Computed values

r²SCAN predicts that orthorhombic BaSrZr2O6 (space group Cmcm, orthorhombic) has a volume of the conventional unit cell of 577.2 Å³ and a number of formula units Z of 4. MS2 predicts that CsCl-type RbI has a volume of the conventional unit cell (Z = 1) of 87.10 Å³ and a volume per atom of 43.55 Å³. GGA-PBE predicts that L21 Mn2VAl has a volume of the conventional unit cell of 196.5 Å³ and a number of formula units Z of 4. r²SCAN gives tetragonal HfTe4 (space group P4/mcc, tetragonal) a volume of the conventional unit cell of 323.3 Å³ and a number of formula units Z of 2. GGA-PBEsol gives Ba2ScNbO6 (space group P4/mmm) a volume of the conventional unit cell of 138.2 Å³ and a number of atoms in the cell of 10. PET-OMat-S (machine-learned potential) predicts that delafossite InCuO2 (space group R-3m, rhombohedral) has a volume of the conventional unit cell (hexagonal axes) of 170.9 Å³ and a number of atoms in the cell of 12. GGA-PBEsol gives orthorhombic Ga2AlN3 (space group Imm2, orthorhombic) a volume of the conventional unit cell of 132.9 Å³ and a number of atoms in the cell of 12. r²SCAN gives rhombohedral Pd3Se2 (space group R32, rhombohedral) a volume of the conventional unit cell (hexagonal axes, Z = 3) of 283.6 Å³ and a volume per atom of 18.91 Å³. r²SCAN predicts that rhombohedral Sr3Ca2O5 (space group R-3m, rhombohedral) has a volume of the conventional unit cell (hexagonal axes) of 473.4 Å³ and a number of formula units Z of 3. r²SCAN predicts that orthorhombic YCoAl (space group Pnma, orthorhombic) has a volume of the conventional unit cell (12 atoms) of 215.4 Å³. PET-MAD-S 1.6 (machine-learned potential) gives Mg2GaGe (space group P21/m) a volume of the conventional unit cell (Z = 2) of 156.9 Å³ and a volume per atom of 19.61 Å³. SevenNet-0 (machine-learned potential) predicts that Cu2MnSiS4 (space group I-42m) has a volume of the conventional unit cell of 296.3 Å³ and a number of formula units Z of 2. GGA-PBE gives Mg3Cd3SeTe5 (space group P3m1) a volume of the conventional unit cell (12 atoms) of 409.2 Å³ and a volume per atom of 34.10 Å³. r²SCAN gives cubic LiNiZnSi (space group F-43m, cubic) a volume of the conventional unit cell (Z = 4) of 186.4 Å³ and a volume per atom of 11.65 Å³. HSE predicts that CoGeO3 (space group C2/c) has a volume of the conventional unit cell of 445.4 Å³ and a number of formula units Z of 8. rev-vdW-DF2 predicts that orthorhombic SPF3 (space group Pnma, orthorhombic) has a volume of the conventional unit cell of 385.0 Å³ and a number of formula units Z of 4. r²SCAN+rVV10 predicts that tetragonal PtAlCrSe4 (space group P-4m2, tetragonal) has a volume of the conventional unit cell (Z = 1) of 158.5 Å³. r²SCAN predicts that tetragonal Ag2HgSiSe4 (space group I-42m, tetragonal) has a volume of the conventional unit cell of 413.9 Å³, a number of formula units Z of 2 and a volume per atom of 25.87 Å³. SCAN predicts that CsCl-type RhAl has a volume of the conventional unit cell (2 atoms) of 26.17 Å³ and a volume per atom of 13.08 Å³. r²SCAN+rVV10 predicts that orthorhombic BiNbO3 (space group Pmma, orthorhombic) has a volume of the conventional unit cell of 165.1 Å³ and a number of atoms in the cell of 10. r²SCAN predicts that orthorhombic BaCaSiSeS3 (space group Pnma, orthorhombic) has a volume of the conventional unit cell of 791.0 Å³ and a number of formula units Z of 4. revPBE predicts that LaYTi2S6 (space group Fm-3m) has a volume of the conventional unit cell (40 atoms) of 852.3 Å³. GGA-PBEsol gives AgVO2(IO3)2 (space group Pccn) a volume of the conventional unit cell (192 atoms) of 2613 Å³. HSE gives tetragonal ScPt2Zn (space group P4/mmm, tetragonal) a volume of the conventional unit cell of 63.81 Å³ and a number of atoms in the cell of 4. PET-OMat-S (machine-learned potential) gives MnPd4Cu3 (space group P4/mmm) a volume of the conventional unit cell (Z = 1) of 111.4 Å³ and a volume per atom of 13.93 Å³. r²SCAN gives rhombohedral K2Sn(BO3)2 (space group R-3m, rhombohedral) a volume of the conventional unit cell (hexagonal axes, Z = 3) of 412.5 Å³. HSE06+D3 predicts that rhombohedral MgTe (space group R-3m, rhombohedral) has a volume of the conventional unit cell (hexagonal axes, 12 atoms) of 395.1 Å³ and a volume per atom of 32.93 Å³. RPBE gives trigonal Pb2SbBr (space group P3m1, trigonal) a volume of the conventional unit cell of 167.8 Å³, a number of atoms in the cell of 4 and a volume per atom of 41.96 Å³. r²SCAN+rVV10 predicts that orthorhombic CsRbK2Pd2P4 (space group Amm2, orthorhombic) has a volume of the conventional unit cell of 540.2 Å³, a number of atoms in the cell of 20 and a volume per atom of 27.01 Å³. MACE-MPA-0 (machine-learned potential) gives rhombohedral AuSnSb (space group R3, rhombohedral) a volume of the conventional unit cell (hexagonal axes) of 708.6 Å³ and a number of formula units Z of 9. GGA-PBE gives tetragonal ZnSc2Se4 (space group I-42m, tetragonal) a volume of the conventional unit cell (14 atoms) of 407.0 Å³ and a volume per atom of 29.07 Å³. GGA-PBE gives hexagonal WHfSi2 (space group P-6m2, hexagonal) a volume of the conventional unit cell of 65.72 Å³ and a number of atoms in the cell of 4.